Simulation summary

DFT (r2SCAN) gives Ni5SiSb (P4/mmm) an interband ε2 (0.5 eV) of 54, an interband ε2 (0.75 eV) of 65, an interband ε2 (1 eV) of 50, an interband ε2 (1.25 eV) of 35, an interband ε2 (1.5 eV) of 28 and an interband ε2 (2 eV) of 15. DFT (r2SCAN) predicts that AgYOS (Pcca, No. 54) has a field gradient Vzz (Ag) of -12.7 ×10²¹ V/m², a field gradient's asymmetry (Ag) of 0.55, a field gradient Vzz (Y) of 7.90 ×10²¹ V/m², a field gradient's asymmetry (Y) of 0.09, a field gradient Vzz (O) of 0.92 ×10²¹ V/m² and a field gradient's asymmetry (O) of 0.87. r2SCAN+U+rVV10 predicts that MnCo2CsBr8 (R-3, No. 148) has a nearest neighbours (Co–Br) of 2.36 Å, a nearest neighbours (Mn–Br) of 2.63 Å and a nearest neighbours (Cs–Br) of 3.80 Å. DFT (r2SCAN) gives AgSO4 (P-1, No. 2) a Curie Weiss temperature of -226 K. r2SCAN+rVV10 gives CsAlN4H8 (P4/n, No. 85) an elastic constant (C11) of 36.5 GPa, an elastic constant (C12) of 12.7 GPa, an elastic constant (C13) of 12.2 GPa, an elastic constant (C33) of 30.4 GPa, an elastic constant (C44) of 12.7 GPa and an elastic constant (C66) of 14.4 GPa. r2SCAN+rVV10 gives Rb2CdCl4 (I4/mmm) (remark: has imaginary modes) a most imaginary phonon frequency of -25 cm-1, a highest phonon frequency of 303 cm-1 and a highest longitudinal phonon frequency at gamma of 293 cm-1. DFT (r2SCAN) gives PdCaSr2Ba (P4/mmm, No. 123) an electrons per atom (filled shells, Ba 5p) of 6.0, a band centre from the Fermi level (filled shells, Ba 5p) of -14.92 eV, an electrons per atom (filled shells, Pd 4d) of 9.7 and a band centre from the Fermi level (filled shells, Pd 4d) of -2.88 eV. DFT (r2SCAN) predicts that Mg2RhIrO6 (R3) (at 600 K) has a lattice thermal conductivity of 5.1 W/(m K), an isotopically pure lattice thermal conductivity of 5.1 W/(m K), a lattice thermal conductivity in 100 nm grains of 3.7 W/(m K), a lattice thermal diffusivity of 1.4 mm²/s, an isochoric heat capacity of 3.69 MJ/(m³ K) and a heat capacity weighted anharmonic linewidth percent of frequency of 3.1. DFT-PBEsol predicts that Ni2TiGe2 (I4/mmm, No. 139) has a volume of 13.7 Å³/atom. DFT (r2SCAN) predicts that Ti3Ni7P4 (C2/m) has a volume of 11.8 Å³/atom. DFT (r2SCAN) gives SrPtAg (P21/c) an interband ε2 (3 eV) of 9.5 and an interband ε2 (5 eV) of 5.3. DFT (r2SCAN) predicts that Pd2ScCa (P4/mmm, No. 123) has a states at the Fermi level per eV per atom of its element (Ca 3d) of 0.40, a states at the Fermi level per eV per atom of its element (Sc 3d) of 0.75 and a states at the Fermi level per eV per atom of its element (Pd 4d) of 0.13.